Calculated properties

| formula | space group | case | measured | functional | calculated band gap [eV] |
|---|---|---|---|---|---|
| tetragonal KNa2Mg2H7 | I4/mmm | - | - | HSE06 | 4.3 |
| chalcopyrite AgGaSe2 | I-42d | - | band gap 1.81 eV (298 K, direct) | HSE06@PBE | 1.3 |
| YAl3N4 | P3m1 | (11-20) surface, 6.5 Å film | - | HSE06 | 3.2 |
| monoclinic Li3AlS3 | C2/m | - | - | HSE06 | 4.6 |
| orthorhombic ScIrH3 | Cmcm | - | - | PBEsol | 0.0 |
| rock-salt SrS | Fm-3m | - | band gap 4.3 eV (face-centred cubic) | PBE | 2.4 |
| tetragonal SrRe2O8 | P4/nbm | - | - | r2SCAN | 4.6 |
| NaOsO2Cl2 | Amm2 | - | - | r2SCAN | 0.0 |
| triclinic Ba5SrC12O12N12 | P-1 | - | - | HSE06 | 6.0 |
| CoAg2Cu2 | R3m | +1% biaxial strain in the (0001) plane | - | PBEsol | 0.0 |
| B1 NaCl | - | at a pressure of 2 GPa | NaCl (NaCl type, Fm-3m) at ambient pressure: band gap 8.5 eV | SCAN | 6.3 |
| CuHS | P21 | - | - | HSE06 | 2.8 |